DFT results

When V6O13 (C2/m) is calculated with r²SCAN+U, the C11 is 307 GPa, the C12 is 144 GPa, the C13 is 95.4 GPa, the C22 is 355 GPa, the C23 is 100 GPa and the C33 is 275 GPa.
When GdPS3Se (No. 11) is calculated with r²SCAN+rVV10, the C46 is 3.7 GPa.
We ran DFT-r2SCAN on Ba2Fe2LiN3 (No. 15) and found that its C44 is 30.9 GPa, its C55 is 40.1 GPa, its C66 is 39.6 GPa, its C15 is -8.0 GPa, its C25 is 7.2 GPa and its C35 is 3.1 GPa.
We ran DFT-r2SCAN on Al12Co7 (No. 2) and found that its C24 is -5.9 GPa, its C25 is 3.6 GPa, its C26 is 8.9 GPa, its C34 is 3.5 GPa, its C35 is -5.5 GPa and its C36 is 0.5 GPa.
We ran DFT-r2SCAN on FeRh4SnZn2 (No. 123) and found that its C11 is 334 GPa, its C12 is 113 GPa, its C13 is 154 GPa, its C33 is 298 GPa, its C44 is 112 GPa and its C66 is 67.5 GPa.
When HfSnO4 (I41/a) is calculated with DFT-r2SCAN (remark: elastically unstable), the C11 is 412 GPa, the C12 is 148 GPa, the C13 is 104 GPa, the C33 is 306 GPa, the C44 is 27.8 GPa and the C66 is -82.0 GPa.
We ran r²SCAN+rVV10 on C17H17FO2 (P-1) and found that its C11 is 30.2 GPa, its C12 is 8.4 GPa, its C13 is 6.7 GPa, its C22 is 36.5 GPa, its C23 is 7.1 GPa and its C33 is 16.5 GPa.
When Al8Au5La2Si2 (No. 65) is calculated with DFT-r2SCAN, the C11 is 170 GPa, the C12 is 86.4 GPa, the C13 is 68.1 GPa, the C22 is 171 GPa, the C23 is 80.6 GPa and the C33 is 172 GPa.
We ran r²SCAN+rVV10 on IrPdSr6 (No. 12) and found that its C46 is -0.1 GPa.
We ran DFT-r2SCAN on CaF8Mg2Zn (No. 65) and found that its C44 is 26.5 GPa, its C55 is 52.6 GPa and its C66 is 15.8 GPa.
We ran r²SCAN+U on AgMnAuO4 (Imma) and found that its C44 is 23.1 GPa, its C55 is 47.2 GPa and its C66 is 10.5 GPa.
When Co6Hf2Mn (No. 69) is calculated with DFT-r2SCAN, the C44 is 86.2 GPa, the C55 is 60.7 GPa and the C66 is 93.6 GPa.
When F3MoO (No. 8) is calculated with r²SCAN+U+rVV10 and HSE06, the C44 is 27.5 GPa, the C55 is 113 GPa, the C66 is 27.0 GPa, the C15 is 28.2 GPa, the C25 is -0.6 GPa and the C35 is 29.8 GPa.
We ran DFT-r2SCAN on GaHf4S8 (No. 166) and found that its C11 is 125 GPa, its C12 is 22.6 GPa, its C13 is 2.9 GPa, its C33 is 20.0 GPa, its C44 is 10.4 GPa and its C14 is -3.2 GPa.
We ran r²SCAN+rVV10 on C2H4O (No. 14) and found that its C44 is 8.2 GPa, its C55 is 7.1 GPa, its C66 is 4.3 GPa, its C15 is 0.1 GPa, its C25 is -0.7 GPa and its C35 is 2.5 GPa.
When C2Mo2Ti (No. 15) is calculated with DFT-r2SCAN, the C44 is 155 GPa, the C55 is 202 GPa, the C66 is 127 GPa, the C15 is -43.1 GPa, the C25 is 8.5 GPa and the C35 is 9.3 GPa.
When Ga4Ni3Rh (No. 146) is calculated with DFT-r2SCAN, the C11 is 240 GPa, the C12 is 126 GPa, the C13 is 139 GPa, the C33 is 237 GPa, the C44 is 57.6 GPa and the C14 is 2.1 GPa.
When LiCd2GaS4 (I-42m) is calculated with DFT-r2SCAN, the C11 is 68.2 GPa, the C12 is 40.3 GPa, the C13 is 46.2 GPa, the C33 is 67.9 GPa, the C44 is 30.1 GPa and the C66 is 24.6 GPa.
When GdS3Sc (No. 62) is calculated with DFT-r2SCAN, the C44 is 23.5 GPa, the C55 is 48.2 GPa and the C66 is 49.0 GPa.
When CaY3Zr2N6 (C2/m) is calculated with DFT-r2SCAN, the C46 is -3.5 GPa.
When BiI5K2O15 (No. 39) is calculated with DFT-r2SCAN, the C44 is 18.9 GPa, the C55 is 9.6 GPa and the C66 is 24.6 GPa.
When Lu2Te3 (No. 70) is calculated with r²SCAN+rVV10, the C11 is 65.4 GPa, the C12 is 17.0 GPa, the C13 is 25.7 GPa, the C22 is 90.4 GPa, the C23 is 13.8 GPa and the C33 is 79.4 GPa.
We ran DFT-r2SCAN on AlMg11Y (No. 12) and found that its C11 is 89.6 GPa, its C12 is 19.8 GPa, its C13 is 21.5 GPa, its C22 is 83.9 GPa, its C23 is 28.9 GPa and its C33 is 82.6 GPa.
We ran DFT-r2SCAN on AuPd2Pt4 (No. 12) and found that its C11 is 291 GPa, its C12 is 211 GPa, its C13 is 187 GPa, its C22 is 275 GPa, its C23 is 201 GPa and its C33 is 282 GPa.
When AgAsRb2S4 (No. 2) is calculated with r²SCAN+rVV10, the C24 is -1.7 GPa, the C25 is -2.2 GPa, the C26 is -6.3 GPa, the C34 is -0.2 GPa, the C35 is -4.0 GPa and the C36 is 2.3 GPa.
We ran DFT-r2SCAN on GaMnPt6 (No. 123) and found that its C11 is 303 GPa, its C12 is 194 GPa, its C13 is 197 GPa, its C33 is 306 GPa, its C44 is 92.2 GPa and its C66 is 94.0 GPa.
We ran DFT-r2SCAN on RuIr5Ga6 (Immm) and found that its C11 is 370 GPa, its C12 is 172 GPa, its C13 is 195 GPa, its C22 is 391 GPa, its C23 is 172 GPa and its C33 is 368 GPa.
When Ca2Pd2Ag3 (C2/m) is calculated with DFT-r2SCAN, the C46 is 7.7 GPa.
We ran DFT-r2SCAN on La8Si2Zn (No. 12) and found that its C44 is 28.3 GPa, its C55 is 7.1 GPa, its C66 is 22.7 GPa, its C15 is -8.1 GPa, its C25 is -0.6 GPa and its C35 is 3.7 GPa.
We ran DFT-r2SCAN on Ag5Al4 (No. 12) and found that its C46 is 17.6 GPa.
We ran r²SCAN+rVV10 on KAl2(PO4)2F·4H2O (No. 32) and found that its C44 is 32.3 GPa, its C55 is 34.1 GPa and its C66 is 56.5 GPa.
We ran r²SCAN+rVV10 on CeS4Sr2 (No. 55) and found that its C44 is 28.2 GPa, its C55 is 30.2 GPa and its C66 is 25.2 GPa.